Calculated properties

r2SCAN run on ZnHg₂SrO₄ (I4/mcm) finished: mean atomic volume = 16.3 Å3/atom
r2SCAN run on FeMnN₂ (F4̄3m) finished: mean atomic volume = 10.8 Å3/atom